Simulation summary

When HfSiGe2O8 in P-1 (P-1 order with 50% unlike pairs) is calculated with DFT-LDA (remark: doubtful: it includes the strain energy of another functional's geometry), the formation energy is -2.72 eV per atom.

When AlLa$_6$Y in P4/mmm, No. 123 is calculated with r²SCAN, the formation energy is -0.07 eV per atom.

When ZrTiSnS6 in R3 is calculated with PET-MAD-S 1.6+D3(BJ) (machine-learned potential), the formation energy is -1.32 eV per atom.

We ran GGA-PBEsol on AgAu$_3$Cu$_{10}$Mg$_2$ in Cm, No. 8 and found that its formation energy is 0.00 eV per atom.

When ordered Cs$_{0.5}$K$_{0.25}$Rb$_{0.25}$CaBi in I4mm, No. 107 is calculated with HSE, the formation energy is -0.82 eV per atom.

We ran GGA-PBEsol on Al$_2$Pd$_3$RhTa$_2$ in I4mm, No. 107 and found that its formation energy is -0.67 eV per atom.

We ran r²SCAN+rVV10 on AuLa$_5$S$_4$ in C2/m, No. 12 and found that its formation energy is -2.10 eV per atom.

We ran r²SCAN+rVV10 on Br$_2$ClCu$_2$K in Cmcm, No. 63 and found that its formation energy is -0.96 eV per atom.

We ran PET-OMat-S (machine-learned potential) on CoTa in R-3m, No. 166 and found that its formation energy is 0.18 eV per atom.

We ran r²SCAN+U on F$_9$Ir$_2$Ni in P321, No. 150 and found that its formation energy is -1.74 eV per atom.

We ran r²SCAN on a substitutionally disordered alloy of V$_{0.25}$Mo$_{0.75}$P$_4$ in C2/c, No. 15 and found that its formation energy is -0.41 eV per atom.

We ran r²SCAN on ordered LiMg$_{0.5}$Cd$_{0.5}$P in P-4m2, No. 115 and found that its formation energy is -0.74 eV per atom.

We ran r²SCAN+rVV10 on CdCl$_4$Ga$_2$ in Pbam, No. 55 and found that its formation energy is -1.04 eV per atom.

When perovskite DyGaO$_3$ is calculated with r²SCAN+U, the formation energy is -3.12 eV per atom.

When B$_6$CHf$_7$N$_2$ in Cmmm, No. 65 is calculated with r²SCAN, the formation energy is -1.20 eV per atom.

When B$_6$BrK$_3$O$_{10}$ in R3m, No. 160 is calculated with BEEF-vdW, the formation energy is -2.35 eV per atom.